First-principles data

PBEsol run on TaNbO5 in Amm2, #38 finished: conventional cell volume (Z = 2) = 191.7 Å³